First-principles data

Calculations on a freestanding sheet of triclinic H3CdSI3 (P1) (1-layer-thick film) with HSE06+BSE yield an Eb (lowest direct exciton) of 1.542 eV and a lowest bright exciton energy of 2.347 eV. Calculations on S-site Sb (site 6 of 8) in monoclinic molybdenum vanadium rhenium sulfide Mo2VReS8 (Cm) (1 in every 16 substituted) with rVV10 yield a substitutional energy of 0.70 eV. Calculations on O vacancy in MgZnO2 (R-3m) (in the growth that favours it most) with r²SCAN with HSE06 band edges (remark: further charges may be stable) yield a formation energy (EF = Eg/2) of 1.21 eV. Calculations on orthorhombic Ca2(CO3)F2 (Pbcn) with r²SCAN yield a closest C–O contact distance of 1.28 Å and a closest Ca–F contact distance of 2.32 Å. With r²SCAN+rVV10, we obtain for tetragonal RbPdPS4 (I4/mcm) an energy above the convex hull of 0.0 meV atom⁻¹, an atomization energy per atom of 3.75 eV per atom and a calculated density of 2.91 g cm⁻³. Calculations on cubic barium yttrium tin oxide Ba2YSnO6 (Fm-3m) with r²SCAN yield an electronic density of states at the Fermi level N(EF) of 0.52 per eV per atom. With GGA-PBEsol, we obtain for Zn-site Ga in tetragonal silver zinc aluminum sulfide AgZn2AlS4 (I-42m) (1 in every 8 substituted) a substitutional energy of 1.39 eV. Calculations on the (001) face of monoclinic intermetallic Sc8RhPd2 (C2/m) (top layer half a plane of ScPd, then Sc) with r²SCAN yield an average surface energy of the two slab faces of 1.48 J m-2 and an average tensile surface stress (τ11 + τ22)/2 of 1.7 N/m.